- dinickel boride (Ni<sub>2</sub>B) (I4/mcm), biaxially strained by -2% in the (001) plane: DFT-r2SCAN strain normal to the (001) plane 1.917 %
- Ba<sub>4</sub>Co<sub>4</sub>SiGe<sub>3</sub> (I4mm), biaxially strained by -0.5% in the (001) plane: DFT-r2SCAN strain normal to the (001) plane 0.407 %
- Sb<sub>4</sub>Ta<sub>2</sub>O<sub>11</sub> (P-1), biaxially strained by -1.5% in the (001) plane: DFT-r2SCAN strain normal to the (001) plane 0.792 %